Computed values

When ZnAl3 intermetallic [Cmmm] is calculated with PBEsol+D3(BJ), the unit cell volume is 120.6 Å³, the number of atoms in the cell is 8 and the volume per atom is 15.07 Å³.

When SnGeSb4Te8 [P2/m] is calculated with r²SCAN, the unit cell volume is 430.3 Å³ and the number of formula units Z is 1.

When In4NSb3 [P3m1] is calculated with GGA-PBEsol, the unit cell volume is 235.5 Å³ and the number of formula units Z is 1.

When Mg2Pd3PtCu2 [I-4m2] is calculated with r²SCAN, the unit cell volume (Z = 2) is 227.5 Å³.

We ran GGA-PBE on TiCuLi2NaSe4 [P-42m] and found that its unit cell volume is 227.5 Å³, its number of atoms in the cell is 9 and its volume per atom is 25.28 Å³.

When lithium hafnium rhodium germanide (LiHfRhGe) [F-43m] is calculated with MACE-MPA-0 (machine-learned potential), the unit cell volume (16 atoms) is 239.4 Å³.

When Cd4Se3S [P-43m] is calculated with PBE+D4, the unit cell volume is 224.9 Å³ and the number of atoms in the cell is 8.

We ran r²SCAN on Mn2B (dimanganese boride) [P-1] and found that its unit cell volume (30 atoms) is 319.5 Å³.

When Ta3Ru intermetallic [Cmcm] is calculated with PET-MAD-S 1.6 (machine-learned potential), the unit cell volume (16 atoms) is 267.5 Å³ and the volume per atom is 16.72 Å³.

We ran PET-OMat-S (machine-learned potential) on ruthenium titanium oxide (RuTiO4) [Cmmm] and found that its unit cell volume is 129.7 Å³ and its number of atoms in the cell is 12.

We ran r2SCAN+rVV10 on potassium silver mercury chloride (K2Ag2HgCl6) [C2/m] and found that its unit cell volume is 577.7 Å³ and its number of formula units Z is 2.

When Ca3AuZn [C2/m] is calculated with r²SCAN, the unit cell volume is 586.4 Å³ and the number of formula units Z is 4.